Computed values

crystal & space group & system & theory & remark & result & experimental value \\
\hline
Sc$_6$CuIn$_2$ & P$\bar{6}$2m & - & r2SCAN & - & width of hyperbolic range 0.00 eV; mean interband ε2 from 800 to 2500 nm 23 & - \\
Na$_2$Pb$_3$ThSe$_6$ & C2/m & - & r2SCAN+rVV10 shifted to the HSE06 gap & - & calculated onset above band gap 0.49 eV; onset of direct absorption at 10 per μm 3.09 eV; direct absorption at 589 nm 0.00 per μm; efficiency of an ideal solar cell 0.5 μm thick by direct absorption 9.9 % & - \\
Ba$_2$Mg$_{12}$Ge$_7$ & P$\bar{3}$ & - & HSE06 & - & calculated band gap 0.40 eV & - \\
Au$_3$Ni$_4$In$_2$ & C2/m & - & HSE03+SOC & - & density of states within about 0.2 eV of the Fermi level 0.341 states/eV per atom & - \\
MgMn$_3$O$_4$ & P6$_3$mc & - & r2SCAN+U & - & bulk modulus 120 GPa & - \\
LaRhC$_2$ & P4$_1$ & CB electrons & r2SCAN+SOC & The undoped crystal's own electrons and holes change the coefficient by 10 μV/K or more up to 10²⁰ per cm³ at 300 K, up to 10²¹ at 600 K and up to 10²¹ at 900 K, and the second set's often at heavier doping and lower temperature too. Those values, of which some even have their sign reversed, hang on the gap, and on giving electrons and holes the same relaxation time. r2SCAN can close a real gap. HSE06 gives these bands a gap of 0.19 eV & highest power factor over relaxation time (300 K) 12 ×10¹⁰ W/(m K² s); highest power factor over relaxation time (600 K) 30 ×10¹⁰ W/(m K² s); highest power factor over relaxation time (900 K) 28 ×10¹⁰ W/(m K² s) & - \\
ScAgAuIn & F$\bar{4}$3m & - & r2SCAN & - & formation energy -0.53 eV per atom & - \\
titanite (calcium titanosilicate) & C2/c & - & revTPSS & - & formation energy -3.10 eV per atom & CaTiSiO5 (titanite, P21/c): formation enthalpy = -2596.7 kJ/mol (298.15 K) \\
TiAl(110)/TiNiSn(110) stack & - & - & r2SCAN+rVV10 with HSE06 band edges & this method failed a lab check: a barrier's change between two metals on one substrate & electron barrier 0.0359 eV; hole barrier 0.559 eV & - \\
TiCoSb(100) covered by ThOSe(001) & - & - & r2SCAN+rVV10 & - & work of separation 2.17 J/m²; shortest distance across 2.40 Å; interface dipole 1.01 eV & - \\
ScRh$_3$Ge$_2$ & P6$_3$/mmc & - & r2SCAN & - & density 9.12 g/cm³; energy above competing phases 9 meV/atom; cohesive energy 5.52 eV/atom; states at Fermi level 0.32 per eV per atom & - \\
V$_2$CdCl$_6$ & C2/m & - & r2SCAN+D3(BJ) & not the ground state & bulk modulus 25 GPa & - \\
Ni$_2$FeAl & Fm$\bar{3}$m & - & r2SCAN & - & reflectance (450 nm) 60 %; reflectance (550 nm) 52 %; reflectance (633 nm) 50 %; reflectance (650 nm) 49 % & - \\
Si$_{11}$As$_4$ & F$\bar{4}$3m & - & r2SCAN & - & formation energy -0.03 eV per atom & - \\
AuCrTe$_4$ & P2/m & - & r2SCAN+rVV10 & - & states at Fermi level with spin-orbit coupling 0.09 per eV per atom & - \\
Bi$_3$TaO$_7$ & P$\bar{1}$ & oxygen-site vacancy (VO), site multiplicity 2, Wyckoff letter i, coordinates 0.47, 0.38, 0.69 & r2SCAN with HSE06 band edges & - & transition level above valence band (+2/0) 2.27 eV; transition level below conduction band (+2/0) 1.46 eV; transition level above valence band (0/-1) 2.80 eV; transition level below conduction band (0/-1) 0.92 eV; transition level above valence band (-1/-2) 2.80 eV; transition level below conduction band (-1/-2) 0.92 eV & - \\